MgAl2Te4 [R3m] was studied in vdW-DF3-opt2, where its volume of the conventional unit cell (hexagonal axes) equals 653.5 Å³ and its number of atoms in the cell equals 21.

Within r2SCAN-L, alpha-GeS is found to have a volume of the conventional unit cell of 179.0 Å³, a number of atoms in the cell of 8 and a volume per atom of 22.38 Å³.

Within r2SCAN+rVV10, CsScTe₂ (cesium scandium telluride) [#166] is found to have a volume of the conventional unit cell (hexagonal axes, 12 atoms) of 425.3 Å³.

Ca₂AlF₇ (calcium aluminum fluoride) [#62] was studied in r2SCAN, where its volume of the conventional unit cell equals 510.8 Å³, its number of formula units Z equals 4 and its volume per atom equals 12.77 Å³.

In₂Ga₄N₂SbAs₃ [#1] was studied in PET-OMAD-S (machine-learned potential), where its volume of the conventional unit cell (Z = 1) equals 247.6 Å³ and its volume per atom equals 20.63 Å³.

SrCoO3 [P4/mmm] was studied in r2SCAN+U, where its volume of the conventional unit cell (Z = 1) equals 56.00 Å³.

LaSc₂Ni intermetallic [#123] was studied in HSE06, where its volume of the conventional unit cell (4 atoms) equals 92.49 Å³ and its volume per atom equals 23.12 Å³.

Within r2SCAN, Fe₃Co₂Sn intermetallic [#164] is found to have a volume of the conventional unit cell of 76.74 Å³ and a number of formula units Z of 1.

Within PBEsol, AgZnVO4 [I-4] is found to have a volume of the conventional unit cell (14 atoms) of 209.2 Å³ and a volume per atom of 14.94 Å³.

GeSn₃O₈ [#65] was studied in rigid-ion Morse (force field), where its volume of the conventional unit cell equals 270.7 Å³ and its number of atoms in the cell equals 24.

LiRhSe₂ (lithium rhodium selenide) [#166] was studied in MS0, where its volume of the conventional unit cell (hexagonal axes, 12 atoms) equals 219.5 Å³ and its volume per atom equals 18.29 Å³.

Within r2SCAN+rVV10, Be5Te4Se [Imm2] is found to have a volume of the conventional unit cell of 425.4 Å³, a number of formula units Z of 2 and a volume per atom of 21.27 Å³.

Within r2SCAN, CuPdSn8 [C222] is found to have a volume of the conventional unit cell (20 atoms) of 481.1 Å³.

Within SevenNet-l3i5 (machine-learned potential), TiBiRu₂O₆ (titanium bismuth ruthenium oxide) [#146] (remark: doubtful: it relaxed to a cell whose proportions differ from the given one's by over 8%) is found to have a volume of the conventional unit cell (hexagonal axes, Z = 3) of 356.2 Å³.

NaCuS (sodium copper sulfide) [#194] was studied in LDA, where its volume of the conventional unit cell equals 100.5 Å³ and its number of formula units Z equals 2.

ZrAgCu intermetallic [#107] was studied in HSE06, where its volume of the conventional unit cell (6 atoms) equals 103.5 Å³.